Calculated properties

We ran r²SCAN+DMFT at 600 K on BaCuTe₂O₇ [Ama2] and found that its magnetic ions' share of the states at the poorer edge of the gap by DMFT, taken as 0 if there is no gap or a wide band sets it is 6 %.
When YFe₄Ge₆ [I4̄2m] is calculated with DFT-r2SCAN, the mean Bader charge (Y) is 1.72 e, the mean Bader charge (Fe) is -0.14 e and the mean Bader charge (Ge) is -0.20 e.
When the (110) face of Zr₄PtCu [P4/mmm] (9.3 Å slab) is calculated with MACE-MPA-0 (machine-learned potential), the surface energy is 1.6 J/m2.
We ran r²SCAN+U on BaV(PO4)2 [P-1] and found that its field gradient Vzz (Ba) is 7.38 ×10²¹ V/m², its field gradient's asymmetry (Ba) is 0.30, its quadrupole coupling size (Ba) is 42.1 MHz, its highest NQR line (Ba) is 21.4 MHz, its field gradient Vzz (V) is 6.68 ×10²¹ V/m² and its field gradient's asymmetry (V) is 0.28.
When LuAlTa₂O₈ [P2] is calculated with OFR2, the volume is 11 Å³/atom.
When Sr2ZrFeO6 [Fm-3m] is calculated with DFT-r2SCAN, the volume is 13 Å³/atom.
We ran DFT-PBEsol on AgIn₃Sb₂Te₂ [P4̄m2] and found that its volume is 34 Å³/atom.
We ran DFT-r2SCAN on Hf₃C₂ [Fddd] and found that its calculated band gap is 0.0 eV.
When holes in orthorhombic CaZrO3 [Pnma] is calculated with r²SCAN with spin–orbit coupling, the Seebeck coefficient at 600 K (doping 1e+18 per cm³) is 852 μV/K, the Seebeck coefficient at 600 K (doping 1e+19 per cm³) is 654 μV/K, the Seebeck coefficient at 600 K (doping 1e+20 per cm³) is 457 μV/K and the Seebeck coefficient at 600 K (doping 1e+21 per cm³) is 270 μV/K.
When a hafnium dopant on a niobium site (Hf_Nb) (next to 1 C and 4 N) in AlNbCN [P3m1] (1/12 substitution) is calculated with DFT (LDA), the density of states within about 0.4 eV of the Fermi level is 0.177 states/eV per atom.
We ran LC-ωPBE on antifluorite Li₂Te ((001) biaxial strain, ε = -1%) (remark: without LO-TO splitting) and found that its highest zone-center phonon frequency is 329 cm-1.
When K₂NpPuBr₈ [P1̄] is calculated with r²SCAN+U, the mean Bader basin volume (K) is 22.5 Å³, the mean Bader basin volume (Np) is 22.7 Å³, the mean Bader basin volume (Pu) is 22.0 Å³ and the mean Bader basin volume (Br) is 45.1 Å³.